r²SCAN+rVV10 predicts that Cs2TlCaCl5 (space group P4/mmm) has a 5p orbital population per Cs atom (occupied states) of 6.0, a mean energy of the filled cesium 5p states measured from the valence band edge of -6.37 eV, a 6s orbital population per Tl atom (occupied states) of 2.0, a mean energy of the filled thallium 6s states measured from the valence band edge of -3.30 eV, a 6p orbital population per Tl atom (occupied states) of 0.6 and a 3p orbital population per Cl atom (occupied states) of 5.7.
r2SCAN predicts that Li4RhOsO6 (space group C2) has a 4d orbital population per Rh atom (occupied states) of 7.3, a mean energy of the filled rhodium 4d states measured from the valence band edge of -2.49 eV, a 5d orbital population per Os atom (occupied states) of 5.3, a mean energy of the filled osmium 5d states measured from the valence band edge of -4.54 eV, a 2p orbital population per O atom (occupied states) of 5.0 and a mean energy of the filled oxygen 2p states measured from the valence band edge of -4.09 eV.
r²SCAN+rVV10 gives C8H10FeN4O6S2 (space group P-1) a 2p orbital population per N atom (occupied states) of 3.0, a mean energy of the filled nitrogen 2p states measured from the valence band edge of -7.20 eV, a 1s orbital population per H atom (occupied states) of 0.4, a mean energy of the filled hydrogen 1s states measured from the valence band edge of -9.07 eV, a 3p orbital population per S atom (occupied states) of 4.4 and a mean energy of the filled sulfur 3p states measured from the valence band edge of -3.24 eV.
r2SCAN gives Ce4Ni6Al23 (space group C2/m) a 5d orbital population per Ce atom (occupied states) of 2.8, a cerium 5d band centre (filled states only, Fermi level at zero) of -2.54 eV, a 4f orbital population per Ce atom (occupied states) of 1.1, a cerium 4f band centre (filled states only, Fermi level at zero) of -0.42 eV, a 3d orbital population per Ni atom (occupied states) of 8.9 and a nickel 3d band centre (filled states only, Fermi level at zero) of -2.70 eV.
r²SCAN+U gives NiRuF6 (space group R-3) a 3d orbital population per Ni atom (occupied states) of 8.1, a mean energy of the filled nickel 3d states measured from the valence band edge of -3.50 eV, a 4d orbital population per Ru atom (occupied states) of 5.6, a mean energy of the filled ruthenium 4d states measured from the valence band edge of -3.97 eV, a 2p orbital population per F atom (occupied states) of 5.6 and a mean energy of the filled fluorine 2p states measured from the valence band edge of -5.01 eV.
r2SCAN gives AcCuO3 (space group Pm-3m) a 2p orbital population per O atom (occupied states) of 4.8 and an oxygen 2p band centre (filled states only, Fermi level at zero) of -2.70 eV.
r²SCAN+U predicts that Ni2(SO4)3 (space group R-3) has a 3d orbital population per Ni atom (occupied states) of 8.1, a mean energy of the filled nickel 3d states measured from the valence band edge of -2.76 eV, a 3p orbital population per S atom (occupied states) of 1.2, a mean energy of the filled sulfur 3p states measured from the valence band edge of -6.19 eV, a 2p orbital population per O atom (occupied states) of 4.8 and a mean energy of the filled oxygen 2p states measured from the valence band edge of -3.08 eV.
r2SCAN predicts that Ce5AcN6 (space group C2/m) has a 5d orbital population per Ce atom (occupied states) of 1.6, a cerium 5d band centre (filled states only, Fermi level at zero) of -2.75 eV, a 4f orbital population per Ce atom (occupied states) of 1.0, a cerium 4f band centre (filled states only, Fermi level at zero) of -0.92 eV, a 6d orbital population per Ac atom (occupied states) of 1.4 and an actinium 6d band centre (filled states only, Fermi level at zero) of -2.44 eV.
r²SCAN+rVV10 gives C20H10F8N2 (space group P21) a 2p orbital population per F atom (occupied states) of 5.0 and a mean energy of the filled fluorine 2p states measured from the valence band edge of -7.57 eV.
r2SCAN gives Ca2RhTiO6 (space group P21/c) a 4d orbital population per Rh atom (occupied states) of 6.9, a rhodium 4d band centre (filled states only, Fermi level at zero) of -3.54 eV, a 3d orbital population per Ti atom (occupied states) of 2.0, a titanium 3d band centre (filled states only, Fermi level at zero) of -4.22 eV, a 2p orbital population per O atom (occupied states) of 5.0 and an oxygen 2p band centre (filled states only, Fermi level at zero) of -3.41 eV.
r2SCAN predicts that BaGaSn (space group P63/mmc) has a 5p orbital population per Ba atom (occupied states) of 6.0, a barium 5p band centre (filled states only, Fermi level at zero) of -13.90 eV, a 4s orbital population per Ga atom (occupied states) of 1.3, a gallium 4s band centre (filled states only, Fermi level at zero) of -6.37 eV, a 4p orbital population per Ga atom (occupied states) of 2.5 and a gallium 4p band centre (filled states only, Fermi level at zero) of -2.64 eV.
r²SCAN+rVV10 gives C14H18CoN12O8 (space group P-1) a 3d orbital population per Co atom (occupied states) of 7.2, a mean energy of the filled cobalt 3d states measured from the valence band edge of -1.82 eV, a 2p orbital population per C atom (occupied states) of 2.3, a mean energy of the filled carbon 2p states measured from the valence band edge of -6.52 eV, a 2p orbital population per O atom (occupied states) of 4.9 and a mean energy of the filled oxygen 2p states measured from the valence band edge of -4.68 eV.
r2SCAN gives Mg3PtIn (space group C2/m) a 5d orbital population per Pt atom (occupied states) of 9.4, a platinum 5d band centre (filled states only, Fermi level at zero) of -3.43 eV, a 5s orbital population per In atom (occupied states) of 1.5, an indium 5s band centre (filled states only, Fermi level at zero) of -5.99 eV, a 5p orbital population per In atom (occupied states) of 3.3 and an indium 5p band centre (filled states only, Fermi level at zero) of -2.61 eV.
r²SCAN+U predicts that Ca2CuO2F2 (space group I4/mmm) has a 3d orbital population per Cu atom (occupied states) of 9.2, a mean energy of the filled copper 3d states measured from the valence band edge of -4.04 eV, a 2p orbital population per O atom (occupied states) of 5.3, a mean energy of the filled oxygen 2p states measured from the valence band edge of -2.65 eV, a 2p orbital population per F atom (occupied states) of 5.8 and a mean energy of the filled fluorine 2p states measured from the valence band edge of -4.68 eV.
r²SCAN+rVV10 gives C27H34N6RuSi3 (space group R3) a 2p orbital population per N atom (occupied states) of 3.6, a mean energy of the filled nitrogen 2p states measured from the valence band edge of -5.51 eV, a 1s orbital population per H atom (occupied states) of 0.6, a mean energy of the filled hydrogen 1s states measured from the valence band edge of -5.57 eV, a 4d orbital population per Ru atom (occupied states) of 7.4 and a mean energy of the filled ruthenium 4d states measured from the valence band edge of -1.06 eV.
r²SCAN+rVV10 gives Sr6PtBi2 (space group P-62m) a 5d orbital population per Pt atom (occupied states) of 9.5, a platinum 5d band centre (filled states only, Fermi level at zero) of -2.69 eV, a 6s orbital population per Bi atom (occupied states) of 1.9, a bismuth 6s band centre (filled states only, Fermi level at zero) of -10.85 eV, a 6p orbital population per Bi atom (occupied states) of 4.9 and a bismuth 6p band centre (filled states only, Fermi level at zero) of -2.36 eV.
r2SCAN gives Ba4RhTi3O12 (space group P3m1) a 2p orbital population per O atom (occupied states) of 5.1 and an oxygen 2p band centre (filled states only, Fermi level at zero) of -3.02 eV.
r2SCAN predicts that K3Ti2TaO8 (space group P-3m1) has a 3p orbital population per K atom (occupied states) of 6.0, a mean energy of the filled potassium 3p states measured from the valence band edge of -11.59 eV, a 3d orbital population per Ti atom (occupied states) of 2.1, a mean energy of the filled titanium 3d states measured from the valence band edge of -2.28 eV, a 5d orbital population per Ta atom (occupied states) of 2.3 and a mean energy of the filled tantalum 5d states measured from the valence band edge of -3.76 eV.
r²SCAN+U+rVV10 predicts that RbSrTiCl6 (space group Cc) has a 4p orbital population per Rb atom (occupied states) of 6.0, a mean energy of the filled rubidium 4p states measured from the valence band edge of -9.96 eV, a 3d orbital population per Ti atom (occupied states) of 2.4, a mean energy of the filled titanium 3d states measured from the valence band edge of -2.62 eV, a 3p orbital population per Cl atom (occupied states) of 5.6 and a mean energy of the filled chlorine 3p states measured from the valence band edge of -3.09 eV.
r2SCAN gives ThAu2Si2 (space group I4/mmm) a 6d orbital population per Th atom (occupied states) of 2.8, a thorium 6d band centre (filled states only, Fermi level at zero) of -3.54 eV, a 5f orbital population per Th atom (occupied states) of 0.6, a thorium 5f band centre (filled states only, Fermi level at zero) of -2.03 eV, a 5d orbital population per Au atom (occupied states) of 9.5 and a gold 5d band centre (filled states only, Fermi level at zero) of -6.03 eV.
r2SCAN predicts that Lu3Ga5O12 garnet has a 4p orbital population per Ga atom (occupied states) of 0.8, a mean energy of the filled gallium 4p states measured from the valence band edge of -3.18 eV, a 2p orbital population per O atom (occupied states) of 5.0 and a mean energy of the filled oxygen 2p states measured from the valence band edge of -2.02 eV.
r2SCAN gives Bi2S6O21 (space group P-1) a 2p orbital population per O atom (occupied states) of 4.8 and a mean energy of the filled oxygen 2p states measured from the valence band edge of -2.97 eV.
r2SCAN gives FePd2 (space group P-3m1) a 3d orbital population per Fe atom (occupied states) of 6.5, an iron 3d band centre (filled states only, Fermi level at zero) of -3.45 eV, a 4d orbital population per Pd atom (occupied states) of 9.3 and a palladium 4d band centre (filled states only, Fermi level at zero) of -3.06 eV.
r2SCAN predicts that CePaS4 (space group I41/amd) has a 3p orbital population per S atom (occupied states) of 4.4 and a mean energy of the filled sulfur 3p states measured from the valence band edge of -3.43 eV.
r²SCAN+rVV10 predicts that C12H12Cl4N10Zn (space group P-1) has a 1s orbital population per H atom (occupied states) of 0.6, a mean energy of the filled hydrogen 1s states measured from the valence band edge of -6.24 eV, a 3p orbital population per Cl atom (occupied states) of 5.7 and a mean energy of the filled chlorine 3p states measured from the valence band edge of -0.83 eV.
r²SCAN+rVV10 gives MgCdSe2 (space group Pc) a 4d orbital population per Cd atom (occupied states) of 10, a mean energy of the filled cadmium 4d states measured from the valence band edge of -7.75 eV, a 4p orbital population per Se atom (occupied states) of 5.3 and a mean energy of the filled selenium 4p states measured from the valence band edge of -1.84 eV.
r2SCAN predicts that CaYNi (space group Cmcm) has a 4d orbital population per Y atom (occupied states) of 2.2, an yttrium 4d band centre (filled states only, Fermi level at zero) of -1.83 eV, a 3d orbital population per Ni atom (occupied states) of 8.9 and a nickel 3d band centre (filled states only, Fermi level at zero) of -1.90 eV.
r2SCAN predicts that KBa2P5O15 (space group Pc) has a 3p orbital population per K atom (occupied states) of 6.0, a mean energy of the filled potassium 3p states measured from the valence band edge of -10.77 eV, a 5p orbital population per Ba atom (occupied states) of 5.9, a mean energy of the filled barium 5p states measured from the valence band edge of -9.74 eV, a 3p orbital population per P atom (occupied states) of 1.2 and a mean energy of the filled phosphorus 3p states measured from the valence band edge of -5.49 eV.
r2SCAN predicts that ScHfAu2Ga2 (space group P-6m2) has a 4s orbital population per Ga atom (occupied states) of 1.2, a gallium 4s band centre (filled states only, Fermi level at zero) of -6.90 eV, a 4p orbital population per Ga atom (occupied states) of 2.7 and a gallium 4p band centre (filled states only, Fermi level at zero) of -2.99 eV.
r2SCAN gives YGeSb (space group Cmcm) a 5s orbital population per Sb atom (occupied states) of 1.6, an antimony 5s band centre (filled states only, Fermi level at zero) of -9.63 eV, a 5p orbital population per Sb atom (occupied states) of 3.4 and an antimony 5p band centre (filled states only, Fermi level at zero) of -3.45 eV.
r2SCAN gives La2MgRh3Si4 (space group P-4m2) a 5d orbital population per La atom (occupied states) of 2.3, a lanthanum 5d band centre (filled states only, Fermi level at zero) of -2.51 eV, a 4f orbital population per La atom (occupied states) of 0.2, a lanthanum 4f band centre (filled states only, Fermi level at zero) of -1.81 eV, a 4d orbital population per Rh atom (occupied states) of 8.4 and a rhodium 4d band centre (filled states only, Fermi level at zero) of -2.71 eV.
r²SCAN+U predicts that Mn3Cm2Sb3O14 (space group C2/m) has a 5s orbital population per Sb atom (occupied states) of 0.7, a mean energy of the filled antimony 5s states measured from the valence band edge of -9.50 eV, a 5p orbital population per Sb atom (occupied states) of 1.1, a mean energy of the filled antimony 5p states measured from the valence band edge of -6.23 eV, a 2p orbital population per O atom (occupied states) of 5.0 and a mean energy of the filled oxygen 2p states measured from the valence band edge of -3.77 eV.